Computed values

Within MACE-MPA-0 (machine-learned potential), Ge₇C (space group P-43m, #215) is found to have a unit cell volume of 159.3 Å³ and a number of atoms in the cell of 8.